DFT results

r²SCAN run on Sc4Ni2RhCu (R-3m) finished: abs(CQ) for Cu = 0.606 MHz, highest-frequency Cu NQR line = 0.303 MHz
Boltzmann equation in PET-MAD, on a structure that the potential relaxed and DFT didn't run on CdO (P63/mmc), temperature: 300 finished: proportion of lattice thermal conductivity due to interband phonon tunnelling at 300 K (Boltzmann transport, machine-learned interatomic potential) = 0.67 %, relative weight of the four-phonon channel in the scattering of phonons that carry heat, from MLIP-based Boltzmann transport at 300 K = 10.4 %, phonon MFP at 50% of cumulative κL at 300 K from the Boltzmann transport equation with an MLIP = 63.7 nm, κph(300 K) along a from Boltzmann transport with a machine-learned force field = 13.78 W/(m·K), lattice contribution to the thermal conductivity along b at 300 K (Boltzmann transport, ML interatomic potential) = 13.78 W/(m·K), MLIP-based BTE lattice thermal conductivity along c at 300 K = 24.82 W/(m·K)